## Ti2FeCoSb2 [P-4m2]
r2SCAN results
volume scaling exponent of the magnetic moment: 3.05
bulk modulus B: 129 GPa

## Sr2Rh3IrSb4 [P-4m2]
r2SCAN results
volume scaling exponent of the magnetic moment: 4.69
bulk modulus B: 103 GPa